DFT results

[r²SCAN] YRhO3 (Pnma): magnetic moment = 0.00 μB per formula unit
[LC-ωPBE] NaCrS2 (P-3m1) (remark: other calculations of this phase find no net moment): net moment = 3.0 μB/formula unit
[r²SCAN] NZP (NaZr2(PO4)3): magnetic moment per formula unit = 0.00 μB
[r²SCAN] antiperovskite Ce3AlN (remark: the magnetic order is undecided): total spin moment = 2.69 μB per formula unit
[r²SCAN+rVV10] Cs7AgPb8 (Pa-3): total spin moment = 0.00 μB/formula unit
[r²SCAN] Ni2Pd3Zn (Cmmm): total spin moment = 2.27 μB per formula unit
[r²SCAN] Cs2NaAlBi2 (Ibam): total magnetic moment = 0.00 μB per formula unit
[r²SCAN+U] Y2FeGaO6 (P21/c): net magnetic moment = 0.00 μB/formula unit
[r²SCAN+rVV10] BaPtP (P213): total magnetic moment = 0.00 μB/formula unit
[r²SCANh] HgWO4 (C2/c): magnetic moment = 0.00 μB per formula unit
[r²SCAN+D4] VBr5 (Pmmn): magnetic moment = 0.00 μB per formula unit
[PBE] Tm4Rh7Sn6 (Im-3m) (remark: 4f moments left out): magnetic moment = 0.00 μB/formula unit
[r²SCAN] PoO2 (Fm-3m): total magnetic moment per formula unit = 0.00 μB
[r²SCAN] ScHf2N (P2/m): net magnetic moment = 0.00 μB/formula unit
[r²SCAN] LaAgSn2O6 (Pmn21): total spin moment = 0.00 μB/formula unit
[r²SCAN+rVV10] RuC4O4F6 (P-1) (remark: the magnetic order is undecided): net moment per formula unit = 1.00 μB
[r²SCAN+U+rVV10] Rb2InTiBr6 (P21/c): net magnetic moment = 0.00 μB per formula unit
[r²SCAN] TlCoTiO4 (Pnma): total spin moment = 0.00 μB/formula unit
[r²SCAN] Na4ScO2F3 (R-3m): net moment = 0.00 μB per formula unit
[r²SCAN+rVV10] KMgSnSbO6 (P-3): net moment = 0.00 μB per formula unit
[r²SCAN] Mn2Rh3As (P-3m1): magnetic moment = 10.00 μB per formula unit
[OFR2] HfZnAl (Imma): magnetic moment = 0.00 μB per formula unit
[r²SCAN+U] MnTi3O8 (P2): total spin moment = 0.00 μB per formula unit
[vdW-DF-cx] VSn3S5Se3 (Pm) (remark: another spin order may be lower): net magnetic moment = 0.52 μB/formula unit
[r²SCAN] Ti2CO (R-3m): net magnetic moment = 0.00 μB per formula unit
[PBE] Ti2OsPt (I4/mmm): total spin moment per formula unit = 0.00 μB
[PBEsol] β-BaZrF6: net moment = 0.00 μB per formula unit
[r²SCAN] Ba2Ca2As (C2/m): magnetic moment = 1.02 μB per formula unit
[r²SCAN] BaAcTl2 (P4/mmm): total spin moment per formula unit = 0.00 μB
[HSEsol] trirutile Ta2VO6: magnetic moment = 0.00 μB/formula unit
[rVV10] Ti3Co2Cu (P4/mmm): total spin moment per formula unit = 1.38 μB
[r²SCAN+SOC] Na2TiCrSe4 (P2/m): total magnetic moment = 4.00 μB/formula unit